{"formula": "potassium lead oxide KPbO₃", "sg": "Pm3̄m", "xc": "r2SCAN+rVV10", "magnetic moment per formula unit [μB]": 1.02}
{"formula": "Fe4Pt3Co", "sg": "P-1", "xc": "r2SCAN", "remark": "another spin order may be lower", "magnetic moment per formula unit [μB]": 15.41}
{"formula": "Ga2MoO6", "sg": "P42/mnm", "xc": "r2SCAN+U", "magnetic moment per formula unit [μB]": 0.00}
{"formula": "Rb₂PuSi₃O₉", "sg": "P6₃/m", "xc": "r2SCAN", "magnetic moment per formula unit [μB]": 4.00}